DFT results

Q: What does r2SCAN+U give for Zn₂MnSbO₆ [P1] (at T = 600 K)?
A: The κ_lat is 3.0 W/mK, the lattice thermal conductivity κ_pure of isotopically pure material is 3.0 W/mK, the lattice thermal conductivity including grain-boundary scattering (100 nm grains) is 2.4 W/mK, the lattice thermal diffusivity is 0.83 mm²/s, the isochoric heat capacity per unit volume is 3.59 MJ/(m³ K) and the anharmonic phonon linewidth as a percentage of phonon frequency (weighted by heat capacity) is 5.4.

Q: What does r²SCAN give for Cs₃Rh₂F₉ [P6₃/mmc] (at T = 300 K)?
A: The lattice contribution to the thermal conductivity parallel to a is 0.54 W/mK, the κ_ph ∥ b is 0.54 W/mK and the phonon thermal conductivity parallel to c is 0.70 W/mK.

Task: estimate the r2SCAN+U result for beta-MnO₂ (at T = 300 K).
Answer: lattice contribution to the thermal conductivity parallel to a 49 W/mK, κ_ph ∥ b 49 W/mK and phonon thermal conductivity parallel to c 94 W/mK
As measured, MnO2 (α, I4/m) has a thermal conductivity of 0.65 W/(m K) (300 K, n-type, hydrothermally synthesized sample).

Q: What does r2SCAN+U give for NiCo(TeO₃)₂ [C2] (at T = 300 K)?
A: The lattice contribution to the thermal conductivity parallel to a is 3.4 W/mK, the κ_ph ∥ b is 1.6 W/mK and the phonon thermal conductivity parallel to c is 2.7 W/mK.

Task: estimate the r²SCAN result for ZnPtIrO₆ [P3̄1c] (at T = 600 K).
Answer: lattice contribution to the thermal conductivity parallel to a 3.6 W/mK, κ_ph ∥ b 3.6 W/mK and phonon thermal conductivity parallel to c 1.9 W/mK

Q: What does r²SCAN give for Hf₂NiRuSb₂ [I4̄2d] (at T = 600 K)?
A: The κ_lat is 5.7 W/mK, the lattice thermal conductivity κ_pure of isotopically pure material is 5.7 W/mK, the lattice thermal conductivity including grain-boundary scattering (100 nm grains) is 3.9 W/mK, the lattice thermal diffusivity is 2.7 mm²/s, the isochoric heat capacity per unit volume is 2.08 MJ/(m³ K) and the anharmonic phonon linewidth as a percentage of phonon frequency (weighted by heat capacity) is 1.2.

Q: What does r²SCAN give for Cs₂Sb₃O(PO₄)₃ [P1̄] (at T = 300 K)?
A: The lattice contribution to the thermal conductivity parallel to a is 0.53 W/mK, the κ_ph ∥ b is 0.68 W/mK and the phonon thermal conductivity parallel to c is 0.49 W/mK.

Task: estimate the r²SCAN result for Ca₃YRhO₆ [R3̄c] (at T = 600 K).
Answer: lattice contribution to the thermal conductivity parallel to a 1.6 W/mK, κ_ph ∥ b 1.6 W/mK and phonon thermal conductivity parallel to c 3.0 W/mK

Task: estimate the r²SCAN result for TiSn₉O₂₀ [C2/m] (at T = 300 K).
Answer: κ_lat 24 W/mK, lattice thermal conductivity κ_pure of isotopically pure material 24 W/mK, lattice thermal conductivity including grain-boundary scattering (100 nm grains) 13 W/mK, lattice thermal diffusivity 9.2 mm²/s, isochoric heat capacity per unit volume 2.58 MJ/(m³ K) and anharmonic phonon linewidth as a percentage of phonon frequency (weighted by heat capacity) 0.97

Task: estimate the r²SCAN result for K₃Sc₃SnS₈ [R3̄m] (at T = 600 K).
Answer: lattice contribution to the thermal conductivity parallel to a 1.7 W/mK, κ_ph ∥ b 1.7 W/mK and phonon thermal conductivity parallel to c 0.90 W/mK

Q: What does r2SCAN+rVV10 give for YAsTe [Pnma] (at 600 K)?
A: The lattice contribution to the thermal conductivity parallel to a is 2.6 W/mK, the κ_ph ∥ b is 3.5 W/mK and the phonon thermal conductivity parallel to c is 2.1 W/mK.

Q: What does r²SCAN give for GaF₃ [Cmcm] (at T = 300 K)?
A: The lattice contribution to the thermal conductivity parallel to a is 5.4 W/mK, the κ_ph ∥ b is 4.6 W/mK and the phonon thermal conductivity parallel to c is 6.9 W/mK.

Task: estimate the r2SCAN+U result for Fe₂InSnO₆ [P1] (at T = 300 K).
Answer: lattice contribution to the thermal conductivity parallel to a 8.0 W/mK, κ_ph ∥ b 8.5 W/mK and phonon thermal conductivity parallel to c 8.0 W/mK

Q: What does r2SCAN+rVV10 give for Gd₂NBr₃ [P1̄] (at T = 300 K)?
A: The κ_lat is 0.88 W/mK, the lattice thermal conductivity κ_pure of isotopically pure material is 0.88 W/mK, the lattice thermal conductivity including grain-boundary scattering (100 nm grains) is 0.76 W/mK, the lattice thermal diffusivity is 0.61 mm²/s, the isochoric heat capacity per unit volume is 1.44 MJ/(m³ K) and the anharmonic phonon linewidth as a percentage of phonon frequency (weighted by heat capacity) is 3.5.

Q: What does r2SCAN+rVV10 give for Y₂Cl₃ [C2/m] (at T = 600 K)?
A: The κ_lat is 2.0 W/mK, the lattice thermal conductivity κ_pure of isotopically pure material is 2.0 W/mK, the lattice thermal conductivity including grain-boundary scattering (100 nm grains) is 1.6 W/mK, the lattice thermal diffusivity is 1.2 mm²/s, the isochoric heat capacity per unit volume is 1.60 MJ/(m³ K) and the anharmonic phonon linewidth as a percentage of phonon frequency (weighted by heat capacity) is 2.7.

Q: What does r²SCAN give for ScGa3N4 [Cm] (at 600 K)?
A: The κ_lat is 28 W/mK, the lattice thermal conductivity κ_pure of isotopically pure material is 29 W/mK, the lattice thermal conductivity including grain-boundary scattering (100 nm grains) is 17 W/mK, the lattice thermal diffusivity is 9.2 mm²/s, the isochoric heat capacity per unit volume is 3.11 MJ/(m³ K) and the anharmonic phonon linewidth as a percentage of phonon frequency (weighted by heat capacity) is 0.98.